Calculated properties

- VWC (space group P3m1, No. 156): r²SCAN unit cell volume (Z = 1) 34.83 Å³